## Ca2NF (Fd-3m), interstitial F
r2SCAN with HSE06 band edges results
photoluminescence linewidth at 300 K for recombination of a conduction-band electron with the defect in charge state 0: 0.47 eV